Calculated properties

ordered In0.5Ga0.5As (No. 122) / r²SCAN+rVV10 / energy above the ground-state hull: 8 meV/atom / cohesive energy E_c: 3.34 eV atom⁻¹ / calculated density: 5.52 g/cm³
Ti2MoIr (Fm-3m) / r2SCAN meta-GGA / imaginary part of the interband dielectric function at 0.5 eV: 44 / imaginary part of the interband dielectric function at 0.75 eV: 54 / imaginary part of the interband dielectric function at 1 eV: 22 / imaginary part of the interband dielectric function at 1.25 eV: 16 / imaginary part of the interband dielectric function at 1.5 eV: 25 / imaginary part of the interband dielectric function at 2 eV: 38
Ba2Mg2As2O (No. 194), at 300 K / r²SCAN+rVV10 / phonon thermal conductivity in the a direction inside one 100 nm grain: 3.0 W/mK / lattice thermal conductivity κ_L of an individual 100 nm crystallite along the b axis: 3.0 W/mK / lattice thermal conductivity κ_L of an individual 100 nm crystallite along the c axis: 2.0 W/mK
Mg4Ag5In (No. 123) / r2SCAN meta-GGA / V/N: 18.4 Å3/atom
SrCuAsF7 (No. 7) / r²SCAN+rVV10 / magnetic moment: 0.00 μ_B/atom
Cu2IrO5 (No. 15) / r2SCAN meta-GGA / calculated density: 8.39 g/cm³ / decomposition energy (negative if stable): 56 meV/atom / cohesive energy E_c: 4.35 eV atom⁻¹ / DOS at the Fermi level: 0.44 per eV per atom
Na2HgSiS4 (No. 121) / HSE06 hybrid DFT / calculated E_g (direct): 2.813 eV
Y2CH2 (P-3m1), holes / HSE06+SOC / S at carrier concentration 1e+18 cm⁻³ and T = 300 K: -32 uV/K / S at carrier concentration 1e+19 cm⁻³ and T = 300 K: -29 uV/K / S at carrier concentration 1e+20 cm⁻³ and T = 300 K: 11 uV/K